Q: What does BLYP give for cubic perovskite cesium magnesium chloride (space group Pm3̄m)?
A: The unit cell volume is 142.0 Å³ and the number of formula units Z is 1.

Q: What does r²SCAN give for BaAlTe₂F (space group P4/mmm)?
A: The unit cell volume (Z = 1) is 130.4 Å³.

Task: estimate the r2SCAN+rVV10 result for Nb₃WSe₈ (space group Cm).
Answer: unit cell volume 524.4 Å³ and number of atoms in the cell 24

Q: What does r2SCAN+rVV10 give for Cd₃I₅Br (space group Pmmn)?
A: The unit cell volume (Z = 2) is 629.5 Å³.

Q: What does GGA-PBEsol give for Fe₃Pt₂Ni (space group C2/m)?
A: The unit cell volume (Z = 2) is 152.5 Å³.

Q: What does MACE-MPA-0 (machine-learned potential) give for Mg₂Cu₃O₅ (space group I4̄m2)?
A: The unit cell volume is 238.1 Å³, the number of formula units Z is 2 and the volume per atom is 11.90 Å³.

Q: What does GGA-PBEsol give for Heusler Co₂FeSn (space group Fm3̄m)?
A: The unit cell volume (16 atoms) is 205.8 Å³.

Q: What does PET-MAD-S 1.6 (machine-learned potential) give for Nb₆Si₂CN₃ (space group Amm2)?
A: The unit cell volume (24 atoms) is 312.3 Å³.

Task: estimate the PET-OMat-S (machine-learned potential) result for KN3 (space group C2/m).
Answer: unit cell volume 170.3 Å³, number of atoms in the cell 8 and volume per atom 21.29 Å³

Task: estimate the GGA-PBEsol result for cadmium telluride.
Answer: unit cell volume 274.8 Å³, number of atoms in the cell 8 and volume per atom 34.35 Å³

Q: What does GGA-PBEsol give for Ti₂GeSi₃ (space group C2)?
A: The unit cell volume is 170.4 Å³ and the number of formula units Z is 2.

Task: estimate the r2SCAN+U+rVV10 result for AlMo(OH)₆ (space group R3).
Answer: unit cell volume (hexagonal axes, Z = 3) 322.6 Å³

Q: What does r²SCAN give for K₃Tb(PO₄)₂ (space group P2₁/m)?
A: The unit cell volume (Z = 2) is 388.9 Å³.

Q: What does r²SCAN give for CsLiZrSe₃ (space group Cmcm)?
A: The unit cell volume is 664.8 Å³ and the number of formula units Z is 4.

Q: What does r2SCAN+rVV10 give for InC₂ (space group P4₂/mmc)?
A: The unit cell volume (Z = 2) is 125.9 Å³ and the volume per atom is 20.98 Å³.

Task: estimate the MACE-MPA-0 (machine-learned potential) result for CsCl-type MgGd.
Answer: unit cell volume 55.85 Å³, number of atoms in the cell 2 and volume per atom 27.93 Å³

Task: estimate the GGA-PBEsol result for Hf3ZrGe2Si6 (space group C2).
Answer: unit cell volume 390.8 Å³, number of formula units Z 2 and volume per atom 16.28 Å³

Task: estimate the EAM (force field) result for Ag₆Cu (space group Fmmm).
Answer: unit cell volume (Z = 4) 461.7 Å³ and volume per atom 16.49 Å³

Task: estimate the PET-MAD-S 1.6 (machine-learned potential) result for V₃SnN (space group Pm3̄m).
Answer: unit cell volume 64.26 Å³ and number of formula units Z 1

Q: What does GGA-PBEsol give for Zr₂SnO₂ (space group I4/mmm)?
A: The unit cell volume is 146.9 Å³, the number of atoms in the cell is 10 and the volume per atom is 14.69 Å³.

Task: estimate the r2SCAN+rVV10 result for MgBeGeSe₄ (space group I4̄).
Answer: unit cell volume 329.6 Å³ and number of atoms in the cell 14

Q: What does DFT-LDA give for LiBGeO₄ (space group I4̄)?
A: The unit cell volume is 135.8 Å³, the number of formula units Z is 2 and the volume per atom is 9.702 Å³.

Task: estimate the GGA-PBEsol result for fluorite zirconium dioxide.
Answer: unit cell volume 129.9 Å³, number of atoms in the cell 12 and volume per atom 10.82 Å³

Task: estimate the r²SCAN result for KYS₂ (space group P3̄m1).
Answer: unit cell volume (4 atoms) 105.1 Å³

Q: What does r²SCAN give for majindeite (Mg₂Mo₃O₈)?
A: The unit cell volume is 284.4 Å³, the number of formula units Z is 2 and the volume per atom is 10.94 Å³.

Q: What does MACE-MPA-0 (machine-learned potential) give for scandia (space group C2/m)?
A: The unit cell volume (Z = 4) is 247.3 Å³.

Q: What does r²SCAN give for TaTi₂W₃ (space group P4/mmm)?
A: The unit cell volume is 97.26 Å³ and the number of formula units Z is 1.

Q: What does rev-vdW-DF2 give for Nb₂TiMo (space group Cmm2)?
A: The unit cell volume is 135.1 Å³ and the number of formula units Z is 2.

Q: What does r²SCAN give for CaSnGe (space group P3m1)?
A: The unit cell volume is 80.40 Å³ and the number of atoms in the cell is 3.

Task: estimate the DFT-LDA result for HfSiC2 (space group P-4m2).
Answer: unit cell volume (4 atoms) 50.79 Å³ and volume per atom 12.70 Å³

Task: estimate the GGA-PBE result for ordered Sn₀.₅Ge₀.₅ (space group R3̄m).
Answer: unit cell volume (hexagonal axes, 12 atoms) 360.3 Å³

Task: estimate the EAM (force field) result for CuCoNi (space group I4mm).
Answer: unit cell volume (Z = 2) 67.62 Å³